crystal & space group & theory & width of hyperbolic range [eV] & mean interband ε2 from 800 to 2500 nm \\
\hline
ScSe & P-6m2 & r²SCAN & 0.00 & 5.7 \\